r²SCAN run on PbLi₂GeS₄ [I4̄2m] finished: unit cell volume (Z = 2) = 334.2 Å³
HSE run on In3Ga3AsP5 [Pm] finished: volume of the conventional unit cell (24 atoms) = 589.8 Å³
r²SCAN run on Mo2IrB2 [Pnnm] finished: unit-cell volume = 223.8 Å³, number of atoms in the cell = 20
GGA-PBEsol run on Co-Al compound Co₃Al₅ [Cmmm] finished: unit cell volume = 194.9 Å³, number of formula units Z = 2
PET-MAD-S 1.6+D3(BJ) (machine-learned potential) run on francium gallium oxide FrGaO₂ [I4̄2d] finished: cell volume = 297.7 Å³, number of formula units Z = 4
PET-OMAD-S (machine-learned potential) run on Y-Cu-Ga compound Y₂CuGa [Fm3̄m] finished: conventional cell volume (Z = 4) = 339.9 Å³, volume per atom = 21.24 Å³
r²SCAN run on lead silicide PbSi₄ [R3m] finished: conventional cell volume (hexagonal axes) = 710.7 Å³, number of formula units Z = 6
r²SCAN run on lanthanum manganese nitride LaMnN₂ [C2] finished: unit cell volume (Z = 6) = 356.4 Å³, volume per atom = 14.85 Å³
GGA-PBEsol run on niobium chromium manganese phosphide Nb₂CrMnP₂ [Pmn2₁] finished: unit-cell volume = 156.3 Å³, number of formula units Z = 2
optB88-vdW run on Mo2SSe3 [P3m1] finished: unit cell volume = 124.7 Å³, number of formula units Z = 1
r²SCAN run on Li-Zr-Ir-Sn compound LiZrIrSn [P4/nmm] finished: unit cell volume = 142.1 Å³, number of formula units Z = 2, volume per atom = 17.76 Å³
GGA-PBEsol run on Ge₄Si [C2/m] finished: conventional cell volume (20 atoms) = 446.6 Å³
SevenNet-l3i5 (machine-learned potential) run on Nb-Ta-Mo compound NbTaMo₄ [Cmmm] finished: cell volume = 199.2 Å³, number of atoms in the cell = 12, volume per atom = 16.60 Å³
r²SCAN+U run on barium lanthanum manganese oxide BaLaMn₂O₅ [P4/nmm] finished: unit cell volume = 249.7 Å³, number of atoms in the cell = 18
GGA-PBEsol run on BAlN₂ [P4̄m2] finished: cell volume V = 32.25 Å³, number of formula units Z = 1, volume per atom = 8.062 Å³
SevenNet-0 (machine-learned potential) run on CuAuAgIn [Pmm2] finished: conventional cell volume = 140.4 Å³, number of atoms in the cell = 8, volume per atom = 17.55 Å³